Calculated properties

r²SCAN run on Ca2AgGe2 (C2/m) finished: cell volume (20 atoms) = 458.8 Å³, volume per atom = 22.94 Å³
GGA-PBEsol run on rhombohedral Cu₂Mg₃S₄ (#166) finished: cell volume (hexagonal axes, 27 atoms) = 435.8 Å³, volume per atom = 16.14 Å³
HSE run on LiYbTe2 (Fd-3m) finished: cell volume (64 atoms) = 1766 Å³
MACE-MPA-0 (machine-learned potential) run on TaNb3N4 (Imm2) finished: cell volume = 174.8 Å³, number of formula units Z = 2, volume per atom = 10.92 Å³